Computed values

[DFT-r2SCAN] Mg-Ti-Au compound MgTiAu2 (Fm-3m), Au-197 Moessbauer spectrometry: Mössbauer quadrupole splitting of gold = 0.00 mm/s
[DFT-r2SCAN] magnesium gold arsenide (MgAuAs) (F-43m), Au-197 Moessbauer spectrometry: Mössbauer quadrupole splitting of gold = 0.00 mm/s
[DFT-r2SCAN] Mg-Rh-Au-Zn compound MgRhAuZn (F-43m), Au-197 Moessbauer spectrometry: Mössbauer quadrupole splitting of gold = 0.00 mm/s